DFT results

We ran HSE on GeZr (No. 63) (+3% biaxial strain in the (001) plane, other dimensions held) and found that its minimum optical phonon frequency ω_min at the Γ point (imaginary modes negative) is 90.67 cm^-1.